{"compound": "ZrNbC2", "space_group": "P4/mmm", "system": "1 + 1 superlattice", "method": "LDA", "volume [Å³ per atom]": 12}